Computed values

r²SCAN+D3(BJ)-ATM run on HgZn3SeTe3 [Pmm2, no. 25] finished: lowest optical phonon at the zone centre (negative if imaginary) = 26.22 cm⁻¹
MACE-MPA-0 (machine-learned potential) run on zircon-type scandium orthovanadate, at 6 GPa finished: lowest optical phonon at the zone centre (negative if imaginary) = 97.56 cm⁻¹
PET-OMAD-S (machine-learned potential) run on Ge3SnS3Se [R3m] finished: lowest optical phonon at the zone centre (negative if imaginary) = 50.44 cm⁻¹
PBEsol run on tricopper silicide (Cu3Si) [Pm-3m, no. 221], fixed Cu3Ge cell finished: lowest optical phonon at the zone centre (negative if imaginary) = 120.8 cm⁻¹
r²SCAN run on Ga5B3As8 [R3m] finished: lowest optical phonon at the zone centre (negative if imaginary) = 37.96 cm⁻¹, mean lattice thermal conductivity at 300 K = 25.11 W/(m K), lattice thermal conductivity across the c axis at 300 K = 27.49 W/(m K), lattice thermal conductivity along the c axis at 300 K = 20.35 W/(m K), mean lattice thermal conductivity at 300 K with a single isotope of each element = 25.74 W/(m K)
PET-OMat-S (machine-learned potential) run on Pb3SnSeTe3 [P4/mmm], +2% biaxial strain in the (001) plane finished: lowest optical phonon at the zone centre (negative if imaginary) = -58.94 cm⁻¹
HSE06 run on zirconium dialuminide (ZrAl2) [P6/mmm, no. 191], -4.5% strain along [1-100], no Poisson relaxation finished: lowest optical phonon at the zone centre (negative if imaginary) = 149.0 cm⁻¹
PET-OMat-S (machine-learned potential) run on L12-ordered Ni3Co, +1.6% biaxial strain parallel to (001) finished: lowest optical phonon at the zone centre (negative if imaginary) = 182.2 cm⁻¹
HSE06 run on trizinc divanadate (Zn3V2O8) [P-1, no. 2] finished: lowest optical phonon at the zone centre (negative if imaginary) = 73.08 cm⁻¹
MACE-MPA-0 (machine-learned potential) run on Hf2SiP3 [P-4m2, no. 115] finished: lowest optical phonon at the zone centre (negative if imaginary) = 80.73 cm⁻¹
r²SCAN run on Ga3Al2Bi3Sb2 [C2, no. 5], +0.8% biaxial strain parallel to (001) finished: lowest optical phonon at the zone centre (negative if imaginary) = 54.74 cm⁻¹
PBEsol run on SrBaTi2N4 [P4mm, no. 99] finished: lowest optical phonon at the zone centre (negative if imaginary) = 95.18 cm⁻¹
HSE06 run on La2AlGaO6 [R-3] finished: lowest optical phonon at the zone centre (negative if imaginary) = 33.86 cm⁻¹
LDA run on stannite Cu2HgGeS4 [I-42m] finished: lowest optical phonon at the zone centre (negative if imaginary) = 48.19 cm⁻¹
PBEsol run on NbMo2 [Cmmm] finished: lowest optical phonon at the zone centre (negative if imaginary) = 141.5 cm⁻¹, electron-phonon coupling constant λ = 0.281, electrons' mean free path at 300 K = 16.75 nm
PBEsol run on In2Ti2O7 [C2/m, no. 12] finished: lowest optical phonon at the zone centre (negative if imaginary) = 102.2 cm⁻¹
PET-OMat-S (machine-learned potential) run on Li2ZnThTe4 [P2/m, no. 10] finished: lowest optical phonon at the zone centre (negative if imaginary) = -75.19 cm⁻¹
PBEsol run on ordered Mg0.4Cd0.6S [R-3m, no. 166] finished: lowest optical phonon at the zone centre (negative if imaginary) = 55.71 cm⁻¹
PBEsol run on PbGe8Si3 [P3m1], +1.5% shear strain between [1-100] and [11-20] finished: lowest optical phonon at the zone centre (negative if imaginary) = 29.67 cm⁻¹
PET-OMat-S (machine-learned potential) run on MgNbCo2 [P4/mmm, no. 123] finished: lowest optical phonon at the zone centre (negative if imaginary) = 157.1 cm⁻¹
HSE06 run on Sc4PSe3 [Pm-3m, no. 221] finished: lowest optical phonon at the zone centre (negative if imaginary) = 79.42 cm⁻¹
HSE06 run on CuGePSe [R3m] finished: lowest optical phonon at the zone centre (negative if imaginary) = 63.38 cm⁻¹
rVV10 run on ZrSeTe [C2/m, no. 12], +1.6% strain along [100], no Poisson relaxation finished: lowest optical phonon at the zone centre (negative if imaginary) = 61.18 cm⁻¹
MACE-MPA-0 (machine-learned potential) run on W2Cr3Fe [Amm2, no. 38] finished: lowest optical phonon at the zone centre (negative if imaginary) = 108.8 cm⁻¹
PET-OMat-S (machine-learned potential) run on SrZrAu2 [P4/mmm, no. 123] finished: lowest optical phonon at the zone centre (negative if imaginary) = 56.11 cm⁻¹
PBEsol run on hafnium(IV) selenide (HfSe2) [Pnma, no. 62] finished: lowest optical phonon at the zone centre (negative if imaginary) = 33.23 cm⁻¹
LDA run on WAlO4 [Cmmm, no. 65] finished: lowest optical phonon at the zone centre (negative if imaginary) = 127.9 cm⁻¹
PBEsol run on SrAg2Ga2 [I4/mmm, no. 139] finished: lowest optical phonon at the zone centre (negative if imaginary) = 36.85 cm⁻¹
r²SCAN run on Sc2AlN3 [I4/mmm, no. 139], uniaxial strain ε = +1.5% along [001] finished: lowest optical phonon at the zone centre (negative if imaginary) = 73.85 cm⁻¹
PBEsol run on Li2CaMgBr4Cl2 [P1, no. 1] finished: lowest optical phonon at the zone centre (negative if imaginary) = 54.15 cm⁻¹, mean electronic relative permittivity = 3.337, long-wavelength refractive index (mean over directions) = 1.827
r²SCAN run on LaMnSbO6 [P312], -3% biaxial strain in the (10-10) plane finished: lowest optical phonon at the zone centre (negative if imaginary) = 111.1 cm⁻¹
CHGNet 0.3.0 (machine-learned potential) run on LiRuSi2O6 [R3] finished: lowest optical phonon at the zone centre (negative if imaginary) = 195.1 cm⁻¹